Computed values

formula	symmetry	method	result
NiPO4	#14	r2SCAN+U	energy above hull (E_hull) 207 meV atom⁻¹; density ρ 2.79 g/cc
SrTi4(PO4)6	R-3	r²SCAN	energy above hull (E_hull) 0.0 meV atom⁻¹; cohesive energy per atom 5.97 eV per atom; density ρ 3.11 g/cc
Cr2NiB2	#71	r²SCAN	energy above hull (E_hull) 7 meV atom⁻¹; cohesive energy per atom 5.15 eV per atom; density ρ 6.74 g/cc
CsSc3(SeO3)2F6	#164	r²SCAN	energy above hull (E_hull) 0.0 meV atom⁻¹; cohesive energy per atom 5.20 eV per atom; density ρ 3.53 g/cc